Computed values

We ran DFT (r2SCAN) on La2MgCSb (P4/mmm) and found that its hull distance is 114 meV per atom, its cohesive energy is 4.59 eV atom⁻¹, its density of states at the Fermi level is 0.38 per eV per atom, its Sommerfeld parameter γ from the bare DOS at EF is 4.45 mJ/(mol K²), its density is 5.82 g cm⁻³ and its heat of formation with spin-orbit effects included is -0.649 eV atom⁻¹.
We ran PBEsol+DMFT on Li2RhIn (F-43m) (on the lattice of Li2AgIn) and found that its Sommerfeld coefficient γ is 4.008 mJ/(mol K²).
When NaLiBa2Nb4O12 (I4/mmm) (at 9 GPa) is calculated with PBEsol+DMFT, the Sommerfeld coefficient γ is 11.70 mJ/(mol K²).
We ran DFT (r2SCAN) on SrAg2Au (Cmcm) and found that its hull distance is 35 meV per atom, its cohesive energy is 3.14 eV atom⁻¹, its density of states at the Fermi level is 0.31 per eV per atom, its Sommerfeld parameter γ from the bare DOS at EF is 2.92 mJ/(mol K²), its density is 9.02 g cm⁻³ and its heat of formation with spin-orbit effects included is -0.393 eV atom⁻¹.
We ran DFT (r2SCAN) on Zn₂Zr₂Mg (Cmmm, no. 65) and found that its hull distance is 51 meV per atom, its cohesive energy is 3.41 eV atom⁻¹, its density of states at the Fermi level is 0.72 per eV per atom, its Sommerfeld parameter γ from the bare DOS at EF is 8.45 mJ/(mol K²) and its density is 5.86 g cm⁻³.
We ran DFT (r2SCAN) on RhSrCsO₃ (C2/m, no. 12) and found that its hull distance is 43 meV per atom, its cohesive energy is 4.50 eV atom⁻¹, its density of states at the Fermi level is 0.30 per eV per atom, its Sommerfeld parameter γ from the bare DOS at EF is 4.32 mJ/(mol K²) and its density is 5.69 g cm⁻³.
When PtCo₂Hf₅ (I4/mcm, no. 140) is calculated with DFT (r2SCAN), the hull distance is 91 meV per atom, the cohesive energy is 6.30 eV atom⁻¹, the density of states at the Fermi level is 1.11 per eV per atom, the Sommerfeld parameter γ from the bare DOS at EF is 20.88 mJ/(mol K²), the density is 13.91 g cm⁻³ and the heat of formation with spin-orbit effects included is -0.446 eV atom⁻¹.
When CoAuInSb (Pmn21) is calculated with PBEsol+DMFT, the Sommerfeld coefficient γ is 8.300 mJ/(mol K²).
When Ni₄Ti (I4/m, no. 87) is calculated with PBEsol+DMFT, the Sommerfeld coefficient γ is 24.150 mJ/(mol K²).
When ZnCa₂Sr (Cmcm, no. 63) is calculated with DFT (r2SCAN), the hull distance is 23 meV per atom, the cohesive energy is 1.97 eV atom⁻¹, the density of states at the Fermi level is 0.98 per eV per atom, the Sommerfeld parameter γ from the bare DOS at EF is 9.24 mJ/(mol K²) and the density is 2.59 g cm⁻³.
We ran DFT (r2SCAN) on KGd(SO₄)₂·H₂O (P2₁/c, no. 14) and found that its constant-volume heat capacity (Cv, 50 K) is 61 J/(mol K), its constant-volume heat capacity (Cv, 100 K) is 123 J/(mol K), its constant-volume heat capacity (Cv, 200 K) is 192 J/(mol K), its constant-volume heat capacity (Cv, 298 K) is 237 J/(mol K), its constant-volume heat capacity (Cv, 600 K) is 306 J/(mol K) and its constant-volume heat capacity (Cv, 1000 K) is 338 J/(mol K).
We ran DFT (r2SCAN) on Au₂Pd₂Sr₃Ge₄ (Immm, no. 71) and found that its hull distance is 0.0 meV per atom, its cohesive energy is 4.02 eV atom⁻¹, its density of states at the Fermi level is 0.50 per eV per atom, its Sommerfeld parameter γ from the bare DOS at EF is 13.0 mJ/(mol K²), its density is 7.70 g cm⁻³ and its heat of formation with spin-orbit effects included is -0.758 eV atom⁻¹.